| formula | space group | functional | nearest neighbours (Mg–Au) [Å] | nearest neighbours (Au–Au) [Å] | nearest neighbours (Ba–Mg) [Å] |
|---|---|---|---|---|---|
| BaMg9Au3 | C2/m | DFT (r2SCAN) | 2.81 | 2.82 | 3.54 |